C4H9ClN2 (C2/c) | r2SCAN+rVV10 | density-of-states mass of conduction electrons: 8.2 m0 | conduction-band effective DOS at room temperature: 5.8e+20 cm^-3 | energy of the next conduction band above the lowest one: 0.00 eV | mh*: 13 m0 | valence band DOS mass: 8.5 m0 | effective density of states in the valence band at room temperature: 6.3e+20 cm^-3